Computed values

Task: estimate the r2SCAN with hybrid band edges result for the a-Be$_{0.5}$Hf$_{0.5}$O$_{1.29}$N$_{0.14}$–4H-SiC interface (remark: a learned potential made the glass).
Answer: ΔE$_{v}$ (barrier for holes) 1.709 eV

Q: What does LDA give for Mo$_{2}$RhAl [Pmmm]?
A: The formation energy per atom is -0.25 eV atom⁻¹.